First-principles data

At the r2SCAN level, Sr$_2$CuAu$_4$Ge$_3$ (P$\bar{4}$m2) shows a states at the Fermi level of 0.34 per eV per atom.
At the r2SCAN with HSE06 band edges level, an indium atom occupying a silicon lattice site in Fe$_3$Al$_2$Si$_3$ (P$\bar{1}$) (2i, frac. coords. 0.46 0.59 0.65, growth conditions minimizing the defect's E$_{form}$) (remark: further charges may be stable) shows a formation energy with Fermi level at valence band top (charge -1) of 1.94 eV and a formation energy with Fermi level at valence band top (charge -2) of 2.55 eV.
According to r2SCAN, CsRb$_2$CaF$_5$ (Immm) has an energy above hull of 16 meV/atom, a cohesive energy of 4.30 eV/atom and a density of 3.82 g/cm³.
At the PBEsol level, NiPtAl$_4$ (P4/mmm) ((1+1) SL) shows an energy of formation of -0.7 eV/atom.
At the PBEsol+SOC level, HfTiN$_2$ (R$\bar{3}$m) shows a plasma energy of 7.2 eV, a root mean square Fermi speed of 0.74 ×10⁶ m/s, a states of both spins at Fermi level of 0.38 per eV per atom, an electron phonon coupling lambda of 0.69, a transport electron phonon coupling of 0.91 and a phonon energy below which half of the transport coupling lies of 27 meV.
According to LDA, GaAlS$_3$ (R3c) has a theoretical smallest direct gap of 1.800 eV.
At the r2SCAN level, Ga1 La3 O1 S5 (Pnma) shows a quadrupole coupling size (O) of 0.584 MHz and a highest NQR line (O) of 0.175 MHz.
At the r2SCAN with HSE06 band edges level, a vacant fluorine site in BaZnGaF$_7$ (P2$_1$/c) (Wyckoff position 4e at (0.02, 0.52, 0.73)) (remark: further charges may be stable) shows an emission width at 300 K (hole capture at charge -1) of 0.87 eV.
At the r2SCAN level, the (201) surface of PdPt9 (P4/m) shows a surface energy of 1.9 J/m2.
According to r2SCAN, a dilute Sc solute in Ba4Rh3NbO12 (R-3m) (remark: it replaces Nb) has a heat of solution at saturation of -0.15 eV and a change of volume of 2.2 Å³ per solute atom.
According to r2SCAN+rVV10, the (10$\bar{1}$) surface of KNaSb$_2$Se$_4$ (P1) has a surface energy of 0.2 J/m2.
According to r2SCAN, Y6IrCu5 (Cmmm) has a states at Fermi level with spin-orbit coupling of 0.63 per eV per atom and a cohesive energy with spin-orbit coupling of 4.55 eV/atom.
According to r2SCAN, huntite-type GdAl$_3$(BO$_3$)$_4$ has an isochoric specific heat at 298 K of 0.615 J/(g K).
At the r2SCAN+U level, the strontium nickel ruthenium oxide Sr4NiRuO8 (Cmmm) shows a bulk modulus of 127 GPa.
At the r2SCAN level, LiGa(PO$_4$)F (P$\bar{1}$) shows a field gradient Vzz (Li) of 0.131 ×10²¹ V/m², a field gradient's asymmetry (Li) of 0.54, a quadrupole coupling size (Li) of 0.126 MHz, a highest NQR line (Li) of 0.066 MHz, a field gradient Vzz (P) of -1.36 ×10²¹ V/m² and a field gradient's asymmetry (P) of 0.31.
At the r2SCAN level, Sc$_6$CN$_2$S$_3$ (C2/m) shows a states at the Fermi level per eV per atom of its element (Sc 3d) of 0.51, a states at the Fermi level per eV per atom of its element (C 2p) of 0.060, a states at the Fermi level per eV per atom of its element (N 2p) of 0.042 and a states at the Fermi level per eV per atom of its element (S 3p) of 0.058.
At the r2SCAN level, the (001) surface of SrAuAl4 (Cmcm) shows a surface energy of 0.9 J/m2.
At the r2SCAN level, Ba$_2$Ga$_4$Al (P2$_1$/m) shows a resistivity times mean free path along worst axis of 57.8 ×10⁻¹⁶ Ω m².
At the r2SCAN level, the (102) surface of alpha-Zr$_5$Si$_4$ shows a surface energy of 2.0 J/m2.
At the r2SCAN+rVV10 with HSE06 band edges level, a sulfur atom occupying a phosphorus lattice site in BaP$_3$ (C2/m) (8j site at (0.08, 0.27, 0.71)) (remark: further charges may be stable) shows a zero phonon line (hole capture at charge -1) of 0.93 eV, a relaxation energy (hole capture at charge -1) of 0.27 eV, a mean phonon energy (hole capture at charge -1) of 21 meV, a lower bound on the Huang Rhys factor (hole capture at charge -1) of 12.9, a classical barrier to nonradiative capture (hole capture at charge -1) of 0.40 eV and an emission peak if radiative (hole capture at charge -1) of 0.66 eV.
At the a fit to the RPA's screening (on r2SCAN's bands) level, γ-BaAlF$_5$ shows an inverse range of the screening of 1.46 Å⁻¹.
According to r2SCAN, Sr$_2$CuAuAl$_4$ (Amm2) has a plasma frequency of 4.34 eV, a rms Fermi velocity of 6.41 ×10⁵ m/s, a resistivity times mean free path of 18.0 ×10⁻¹⁶ Ω m², a lowest plasma frequency of 3.77 eV, a highest plasma frequency of 4.62 eV and a resistivity times mean free path along best axis of 16.9 ×10⁻¹⁶ Ω m².
According to r2SCAN shifted to the HSE06 gap, Na2Cd3Si3O10 (C2/c) has a refractive index at long wavelengths of 1.69, an electronic permittivity of 2.87, a refractive index at 589 nm of 1.71, a birefringence at long wavelengths of 0.027, a birefringence at 589 nm of 0.030 and a Abbe number of 48.
According to r2SCAN, beta-LiUO$_2$(AsO$_4$) has an electron density of states mass of 30 m_e, an effective density of conduction states at 300 K of 4e+21 per cm³, a distance to the next conduction band of 0.03 eV, a hole mass of 14 m_e, a hole density of states mass of 11 m_e and an effective density of valence states at 300 K of 9.4e+20 per cm³.